compound & symmetry & case & method & result \\
\hline
HfZrPtS$_{6}$ & P3m1, No. 156 & biaxially strained by +1.5% in the (0001) plane & HSE06+D3(BJ) & lowest q = 0 optical phonon frequency ν$_{opt}$ (minus sign if imaginary) 29.15 1/cm \\
CuPd$_{3}$O$_{6}$ & P1, No. 1 & - & r²SCAN+U & θ$_{CW}$ 8.4 K \\
KInSnCl$_{4}$ & I4mm, No. 107 & - & r²SCAN+rVV10 & ab-plane hole mass 0.17 m₀ \\
Pr5Sn4 & Pnma & - & r²SCAN & average Bader volume of Pr 24.7 Å3; average Bader volume of Sn 41.3 Å3 \\
MgTa$_{2}$N$_{4}$ & Cmcm, No. 63 & - & r²SCAN & ρ 9.45 g/cc; E$_{compound}$ − E$_{competing}$ phases 89 meV/atom; energy of cohesion 6.46 eV atom⁻¹ \\
AgCuAl$_{2}$Se$_{4}$ & I-42m, No. 121 & - & perturbation theory (r²SCAN) & optical dielectric constant (AMSET input) 6.6 \\
SnAs$_{4}$Se$_{7}$ & P-3m1, No. 164 & - & HISS & calculated band-gap energy 0.57 eV \\
RbCaIrH$_{6}$ & F-43m, No. 216 & - & HSE06 & lowest q = 0 optical phonon frequency ν$_{opt}$ (minus sign if imaginary) 93.10 1/cm \\